BaIn2O4 (space group P21/c), (001) surface, ending in O over BaIn2O2, from the bulk band edges
functional: r2SCAN
surface ionization potential: 5.53 eV

chalcopyrite AgAlS2 (space group I-42d), (102) surface, ending in S over Ag2Al2S2, from the bulk band edges
functional: r2SCAN
surface ionization potential: 6.42 eV